Computed values

We ran GAM on an ultrathin sheet of trigonal Nb2CSe2 (#164) (2-layer-thick film) and found that its N(E) within ~0.2 eV of EF is 0.204 states/eV per atom.